Computed values

formula  symmetry  system  theory  B0 [GPa]
ZrPb2  Cmcm  -  MACE-MPA-0 (machine-learned potential)  72
W2RuPt  P4/mmm  on the lattice of W2RuNi  PET-OMat-S (machine-learned potential)  410
CrSiF6  P-1  -  r2SCAN+U  30
CaCdOS  P63mc  -  PBEsol+D3(BJ)  79
PbGeSi4  Cm  -  DFT-PBEsol  72
Al4Si4C7  R-3m  -  DFT (r2SCAN)  196
La4NiAu  P21/m  -  DFT (r2SCAN)  36
Li2SnSTe2  P3m1  -  MACE-MPA-0 (machine-learned potential)  25